Formula, Space group, Method, Remark, Result
Cu2AlGaS4, I-4, DFT-LDA, -, unit cell volume 283.7 Å³; number of formula units Z 2
rhombohedral Ga5As2Sb3, R3m, MACE-MPA-0 (machine-learned potential), -, unit cell volume (hexagonal axes) 822.5 Å³; number of atoms in the cell 30; volume per atom 27.42 Å³
tetragonal BaTiO3 (barium metatitanate), P4/mbm, r2SCAN meta-GGA, -, unit cell volume 259.6 Å³; number of formula units Z 4
orthorhombic dysprosium gold silicide (Dy3Au4Si4), Immm, r2SCAN meta-GGA, -, unit cell volume 416.2 Å³; number of atoms in the cell 22
tetragonal hafnium tantalum osmium boride (HfTaOs6B), P4/mmm, r2SCAN meta-GGA, -, unit cell volume (Z = 2) 257.6 Å³
triclinic zinc vanadium oxide (Zn2V4O9), P-1, r2SCAN+U, -, unit cell volume (30 atoms) 302.1 Å³
FeZn13, C2/m, MACE-MPA-0 (machine-learned potential), -, unit cell volume (28 atoms) 406.4 Å³
2H-barium nickel trioxide, -, HSE06 hybrid DFT, -, unit cell volume 131.8 Å³; number of formula units Z 2
orthorhombic intermetallic Ba6Cu2Zn, Immm, r2SCAN meta-GGA, -, unit cell volume 1488 Å³; number of formula units Z 4
orthorhombic Ti2O3 (dititanium trioxide), Pbca, r2SCAN+U, -, unit cell volume 427.2 Å³; number of formula units Z 8
GeSi3O8, P2/m, rev-vdW-DF2, -, unit cell volume 100.0 Å³; number of formula units Z 1; volume per atom 8.334 Å³
tetragonal tantalum niobium nickel phosphide (TaNb4Ni4P4), I4/m, r2SCAN meta-GGA, -, unit cell volume (26 atoms) 345.5 Å³
cubic cesium sodium selenide (CsNaSe), F-43m, r2SCAN meta-GGA, -, unit cell volume (Z = 4) 488.2 Å³; volume per atom 40.68 Å³
CaInAlCl6, P312, r2SCAN+rVV10, -, unit cell volume 254.7 Å³; number of formula units Z 1
orthorhombic Hf2N (dihafnium nitride), Pnnm, r2SCAN meta-GGA, -, unit cell volume 91.92 Å³; number of formula units Z 2
rhombohedral bismuth indium gallium oxide (BiIn2GaO6), R3, GGA-PBE, -, "unit cell volume (hexagonal axes, 30 atoms) 399.6 Å³"
monoclinic intermetallic HfPdAu6, C2, GGA-PBEsol, -, unit cell volume 815.1 Å³; number of atoms in the cell 48
orthorhombic GaInSSe, Pmn21, PET-MAD-S 1.6 (machine-learned potential), doubtful: it relaxed to a cell whose proportions differ from the given one's by over 8%, unit cell volume 198.9 Å³; number of atoms in the cell 8
orthorhombic Sn2F3I, Cmcm, PET-MAD-S 1.6 (machine-learned potential), -, unit cell volume (24 atoms) 549.7 Å³
triclinic Ga2PbSiS6, P1, r2SCAN+rVV10, -, unit cell volume 226.4 Å³; number of formula units Z 1
O, Cmcm, BEEF-vdW, -, unit cell volume 107.0 Å³; number of atoms in the cell 8
hcp elemental cadmium, P63/mmc, PET-OMat-S (machine-learned potential), -, unit cell volume (2 atoms) 45.34 Å³; volume per atom 22.67 Å³
trigonal titanium tin tantalum sulfide (TiSnTaS6), P3m1, r2SCAN+D3(BJ), -, unit cell volume (9 atoms) 184.2 Å³
trigonal Ti2S3Te, P3m1, rev-vdW-DF2, -, unit cell volume 251.5 Å³; number of formula units Z 2